crystal  space group  theory  result
Fe2Co3Al  P4/mmm  PBE  cell volume 69.50 Å³; number of atoms in the cell 6
InAl4NAs4  Imm2  PBEsol  cell volume (Z = 2) 407.4 Å³; volume per atom 20.37 Å³
FeNi6Ga  P4/mmm  MACE-MPA-0 (machine-learned potential)  cell volume 90.38 Å³; number of formula units Z 1
TiPt2SSe5  Cm  rev-vdW-DF2  cell volume (18 atoms) 380.6 Å³
Hf2SSe2Te  P3m1  SCAN+rVV10  cell volume 155.0 Å³; number of formula units Z 1
LaO  Fm-3m  PBEsol  cell volume (Z = 4) 132.0 Å³
Ni3Ga4O6F6  I-43m  PBE+U  cell volume 548.3 Å³; number of formula units Z 2; volume per atom 14.43 Å³
Mn2CoB2  Cmmm  r2SCAN  cell volume 91.80 Å³; number of formula units Z 2
Hf3TaP4  P3m1  r2SCAN  cell volume (8 atoms) 139.3 Å³; volume per atom 17.41 Å³
GeIBr2  C2/m  r2SCAN+D3(BJ)  cell volume (16 atoms) 610.5 Å³
Mn6AlGaN2  Fm-3m  PBEsol  cell volume 412.6 Å³; number of atoms in the cell 40
Rh2CuAl3  P3m1  HSE06  cell volume (6 atoms) 84.56 Å³; volume per atom 14.09 Å³
Sr2Ca2Sb2S  I4/mmm  BEEF-vdW  cell volume 474.0 Å³; number of formula units Z 2
Ba3WO6  R-3  PBEsol  cell volume (hexagonal axes, 60 atoms) 1085 Å³; volume per atom 18.08 Å³
Al2PAs  R3m  r2SCAN  cell volume (hexagonal axes) 259.7 Å³; number of atoms in the cell 12; volume per atom 21.64 Å³
KSbF6  P42/mcm  WC  cell volume 281.7 Å³; number of atoms in the cell 16